r2SCAN+rVV10 predicts that Pd(111) on B2O3(01−11) (trigonal boria structure) (remark: this method failed a lab check: a work of adhesion's change between two substrates) has an interfacial cleavage energy of 0.46 J/m2, a work of adhesion W_ad (at most 2γ_metal) of 0.46 J/m2 and a contact angle of 139 degrees.

r2SCAN+rVV10 predicts that cubic Ta(110) deposited on cubic ZrMo2(111), lattice match 2 has a work of separation (WoS) of 5.75 J/m2, a shortest film–substrate distance of 2.57 angstrom and a work function difference (Ta minus ZrMo2) of 0.261 eV.

r2SCAN+rVV10 predicts that cubic Al(100) deposited on tetragonal LaOF(001), lattice match 3 (remark: this method failed a lab check: work of separation) has a work of separation (WoS) of 0.910 J/m2.

r2SCAN+rVV10 gives Pnma NiSi(001) on P-3m1 Nd2O2S(0001) (remark: this method failed a lab check: work of separation) a work of separation (WoS) of 1.57 J/m2.

r2SCAN+rVV10 gives hexagonal Mg(0001) deposited on hexagonal SrIn2P2(0001) (remark: this method failed a lab check: work of separation) a work of separation (WoS) of 1.42 J/m2.

r2SCAN+rVV10 gives cubic TiN(100) deposited on orthorhombic CaNb2O4(100) (remark: this method failed a lab check: work of separation) a work of separation (WoS) of 1.21 J/m2.

r2SCAN+rVV10 gives Cu(001) on top of bixbyite-structured Y2O3(110) (remark: this method failed a lab check: a work of adhesion's change between two substrates) an interfacial cleavage energy of 1.23 J/m2, a work of adhesion W_ad (at most 2γ_metal) of 1.23 J/m2 and a contact angle of 113 degrees.

r2SCAN+rVV10 predicts that trigonal Ag2BaS2(0001) deposited on cubic SiGe(110) has a work of separation (WoS) of 0.966 J/m2, a shortest film–substrate distance of 2.20 angstrom and a potential step due to the interface dipole of -0.305 eV.